r²SCAN gives HfCo2Al (I4/mmm) a volume of 13.5 Å3/atom.
r2SCAN+rVV10 gives PtBi2 (P31m) a K0 of 55 GPa.
r²SCAN predicts that Zr3Pd2ZnAl3 (P-62m) has a Zr 4d PDOS per atom integrated over occupied states of 3.1, a Zr 4d-band center vs. EF (occupied states) of -2.43 eV, a Pd 4d PDOS per atom integrated over occupied states of 9.2, a Pd 4d-band center vs. EF (occupied states) of -4.09 eV, a Zn 3d PDOS per atom integrated over occupied states of 9.9 and a Zn 3d-band center vs. EF (occupied states) of -8.09 eV.
BEEF-vdW gives NaHS (P21/m) a volume of 17.6 Å3/atom.
r2SCAN+rVV10 predicts that C9H12ClCuN5O6 (P-1) has a Cu 3d PDOS per atom integrated over occupied states of 9.2, a DOS-weighted average of E − E_VBM over occupied Cu 3d states of -1.78 eV, a C 2p PDOS per atom integrated over occupied states of 2.7, a DOS-weighted average of E − E_VBM over occupied C 2p states of -5.65 eV, an O 2p PDOS per atom integrated over occupied states of 4.8 and a DOS-weighted average of E − E_VBM over occupied O 2p states of -4.07 eV.
r²SCAN predicts that Sc2TiSnN (P4/mmm) has a magnitude of the N quadrupole coupling constant of 1.02 MHz and a highest-frequency N NQR line of 0.765 MHz.
HSE06+D3 predicts that Ge2HCl5 (P21/c) has a computed Eg^dir of 5.199 eV.
r²SCAN predicts that double perovskite Ba2MgTeO6 has a strongest infrared line wavenumber of 276 cm-1, an absolute infrared intensity of the most intense band of 2412 km/mol, a total intensity of the IR-active modes of 6725 km/mol and a frequency of the highest polar LO mode of 701 cm-1.
r²SCAN gives Sc4Cu2AgAl (R-3m) a Sc 3d PDOS per atom integrated over occupied states of 1.9, a Sc 3d-band center vs. EF (occupied states) of -1.77 eV, a Cu 3d PDOS per atom integrated over occupied states of 9.7, a Cu 3d-band center vs. EF (occupied states) of -3.18 eV, an Ag 4d PDOS per atom integrated over occupied states of 9.7 and an Ag 4d-band center vs. EF (occupied states) of -5.67 eV.
vdW-DF gives Ru4Ni2AlGa5 (I4mm) (remark: doubtful: it includes the strain energy of another functional's geometry) an E_form of -0.21 eV atom⁻¹.
r²SCAN gives NaPbPdO4 (C2/c) a Pd-site μ_spin magnitude (incl. SOC) of 0.52 μ_B.
r²SCAN predicts that LuScAl6 (Fm-3m) has an elastic shear modulus of 77 GPa and a modulus of elasticity in tension of 181 GPa.
r²SCAN predicts that TiNbNi (Ima2) has a plasma frequency of 3.14 eV, a Fermi-surface rms average of vF of 2.39 ×10⁵ m/s, a product of electrical resistivity ρ and carrier mean free path λ of 13.1 ×10⁻¹⁶ Ω m², a minimum plasma frequency of 3.05 eV, a largest intraband plasma frequency of 3.26 eV and a ρ0λ along the best axis of 12.8 ×10⁻¹⁶ Ω m².
r2SCAN+SOC predicts that BeSeO3 (Pbca) has a spin splitting ΔEVB of 0.00 meV, a linear-in-k valence-band spin-splitting parameter of 0.00 eV Å, an energy separation of the spin-split conduction bands of 0.00 meV and a conduction-band spin-splitting coefficient α of 0.00 eV Å.
r²SCAN gives Au4In3Sn (I4/mmm) a density of states at the Fermi energy of 0.37 per eV per atom.
r²SCAN gives CmFe3Si2 (P6/mmm) a volume of 14.6 Å3/atom.